Calculated properties

Task: estimate the r²SCAN+rVV10 result for indium sesquiselenide (Cc).
Answer: magnetic moment per atom 0.00 μB per atom

Task: estimate the r²SCAN+U result for FeO₃V (P2₁/c).
Answer: magnetic moment per atom 0.00 μB per atom
Measurements on FeO3V (phase not stated) find a saturation moment per atom of 0.03 μB (4.2 K, at 11 kG, weak net moment, vibrating coil magnetometer).

Task: estimate the r2SCAN meta-GGA result for Rh₂Se₄Sr (P-6).
Answer: magnetic moment per atom 0.00 μB per atom

Task: estimate the r2SCAN meta-GGA result for CeNa₄Sc₃Se₈ (R-3m).
Answer: magnetic moment per atom 0.06 μB per atom

Task: estimate the r²SCAN+rVV10 result for Cu2MgSiSeS3 (Pmn21).
Answer: magnetic moment per atom 0.00 μB per atom

Q: What does r2SCAN meta-GGA give for Fe₂Ga₃La₃ (C2/m)?
A: The magnetic moment per atom is 0.44 μB per atom.

Q: What does r2SCAN meta-GGA give for CrK₂S₆Zr₂ (C2/m)?
A: The magnetic moment per atom is 0.00 μB per atom.

Q: What does r2SCAN meta-GGA give for C₂ClO₆Sr₂ (C2/m)?
A: The magnetic moment per atom is 0.09 μB per atom.

Task: estimate the r2SCAN meta-GGA result for YbZnF4 (P21/c).
Answer: magnetic moment per atom 0.00 μB per atom

Q: What does r2SCAN meta-GGA give for cubic tricobalt tetraoxide?
A: The magnetic moment per atom is 0.00 μB per atom.

Q: What does optB88-vdW give for B2 ruthenium monoaluminide (Pm-3m)?
A: The magnetic moment per atom is 0.00 μB per atom.

Q: What does r2SCAN meta-GGA give for ZrAgIn (F-43m)?
A: The magnetic moment per atom is 0.00 μB per atom.